Calculated properties

the silver contact to the (110) face of germanium through a spacer of BeTe 3 planes thick was studied in PBEsol, where its interfacial separation energy equals 1.06 J m⁻².
Within PBE, the type-A NiSi2/Si interface with Pt first, 1/3 ML Sb in plane 0 and a doping concentration of 2 × 10²⁰ cm⁻³ is found to have an interfacial separation energy of 2.15 J m⁻², a depth of the Fermi level in the slab's own bands of 0.00 eV, a log10 specific contact resistivity, n-type of -9.08 Ω cm² and a log10 specific contact resistivity, p-type of -8.42 Ω cm².
Within PBEsol, Ti on 2-plane AlP on GaP(110) is found to have an interfacial separation energy of 2.31 J m⁻².
Within PBEsol rigid separation, the TiN electrode on 2.75-nm-thick HfO2 and 0.4-nm-thick SiO2 with 2 scandium atom(s) in the capping plane, 3 oxygen-plane and 4 contact-plane sites unoccupied, and 1 oxygen atom(s) in the second plane is found to have an interfacial separation energy of 7.75 J m⁻².